DFT results

According to r²SCAN+rVV10, the Ni(111)/corundum-structured In$_2$O$_3$(11−20) interface has an interface spacing of 1.38 Å.

According to HSE06, Sr$_2$AuAl [R3m, no. 160] has a minimum optical phonon frequency ω$_{min}$ at the Γ point (imaginary modes negative) of 72.11 1/cm.

According to r²SCAN with HSE06 band edges, the Ru$_3$Hf/a-HfO$_2$ interface (remark: a learned potential made the glass; doubtful) has a p-type SBH of 3.79 eV.

According to r2SCAN, monoclinic wolframite scandium orthoniobate has a Raman shift Δν̃ of the most intense peak of 505 1/cm, a strongest Raman peak area as % of total spectral area of 13, a scattering efficiency of the strongest Raman line of 230 ×10⁻⁹ per cm per sr, a summed Raman efficiency ΣS_i (all peaks) of 1700 ×10⁻⁹ per cm per sr and a mean ε$_∞$ of 4.98.

According to r2SCAN, Gd$_2$ZnTiO$_6$ [P2$_1$/c, no. 14] has a Néel temperature T$_N$ of 4.7 K, a T$_{MF}$ of 6.6 K, a Curie–Weiss θ of -6.3 K, a spin wave (SW) bandwidth W$_{SW}$ of 0.52 meV and a maximum spin-wave velocity of 0.17 km s⁻¹.

At the HSE06 level, SnVO$_4$ (010) [Cmmm, no. 65] (outermost layer O, subsurface SnVO$_2$, from the bulk band edges) shows a surface ionization potential (IP) of 7.47 eV.

At the HSE06 level, Y$_4$NiSeS$_2$ [P2/m, no. 10] shows a computed energy gap of 0.00 eV.

According to r2SCAN, SrMg2Pt [Cmcm] has a worst-axis ρ$_{0λ}$ of 26.7 ×10⁻¹⁶ Ω m².